First-principles data

SrFe12O19 in P63/mmc | rVV10 | volume of the unit cell (Z = 2) 635.5 Å³
Fe$_{3}$O$_{3}$(OH)$_{3}$·H$_{2}$O in #19 | r²SCAN+U+rVV10 | volume of the unit cell 484.8 Å³ | number of atoms in the cell 60
K$_{2}$PbHfSe$_{4}$ in #10 | SCAN+rVV10 | volume of the unit cell (8 atoms) 226.1 Å³
scandium orthoaluminate perovskite in #62 | revPBE | volume of the unit cell (20 atoms) 194.4 Å³
SnSiGe2 in R3m | DFT-PBE | volume of the unit cell (hexagonal axes) 310.0 Å³ | number of formula units Z 3 | volume per atom 25.83 Å³
K$_{2}$CaCl$_{6}$ in #12 | r²SCAN+rVV10 | volume of the unit cell (18 atoms) 512.3 Å³ | volume per atom 28.46 Å³
Ta$_{2}$WZrC$_{4}$ in #65 | DFT-PBEsol | volume of the unit cell (Z = 2) 177.6 Å³ | volume per atom 11.10 Å³
trigonal Br9Cs3Li2U in P-3m1, trigonal | r²SCAN+U | volume of the unit cell (15 atoms) 528.4 Å³ | volume per atom 35.23 Å³